First-principles data

Task: estimate the WC result for AgSbTe2 [Amm2].
Answer: unit cell volume (8 atoms) 214.9 Å³

Q: What does vdW-DF give for lutetium sesquioxide [P-3m1]?
A: The unit cell volume (5 atoms) is 67.85 Å³.